| Formula | Symmetry | Theory | Imaginary part of the interband dielectric function at 3 eV | Imaginary part of the interband dielectric function at 5 eV |
|---|---|---|---|---|
| Ca$_2$AlSi$_3$ | Imm2, #44 | DFT (r2SCAN) | 12 | 7.8 |
| BaCu$_6$Ge$_2$ | P4/mmm, #123 | DFT (r2SCAN) | 6.0 | 6.4 |